PtCo2Sb6 [No. 162]
functional: r2SCAN
resistivity–mean free path product along the worst axis: 22.7 ×10⁻¹⁶ Ω m²

HgK2GeO4 [No. 82]
functional: HSE06
calculated energy gap: 2.93 eV

Zr3Hf4N8 [No. 12]
functional: HSE06
calculated energy gap: 0.00 eV

Zr2SiGe [No. 26]
functional: r2SCAN
lattice parameter along the a axis: 3.848 angstrom
b-axis lattice constant: 5.362 angstrom
lattice constant c: 7.055 angstrom
mass density: 6.460 g/cm3
mean nearest-neighbour (NN) spacing: 2.644 angstrom
mean interatomic distance between silicon and its 9 nearest neighbouring atoms: 2.751 angstrom

Hf2Cr2C3 [No. 12], (001) slab, 14.5 Å slab
functional: r2SCAN
remark: doubtful
surface energy per unit area: 1.74 J m⁻²

CdZn3Se2STe [Cm]
functional: PBEsol
min. optical phonon freq. at Γ (imag. as negative): 51.58 cm-1

VRb2BrCl6 [No. 5]
functional: r²SCAN+rVV10
heat of formation: -1.66 eV per atom

Zn3Ti9CN2 [No. 164]
functional: LDA
remark: doubtful: it includes the strain energy of another functional's geometry
mixing enthalpy with respect to Pm-3m Ti3ZnN and Pm-3m Ti3ZnC: -1.917 meV atom⁻¹